Simulation summary

CdZn$_{4}$O$_{5}$ (R3m) was studied in DFT-PBE, where its cell volume (hexagonal axes, 30 atoms) equals 396.9 Å³.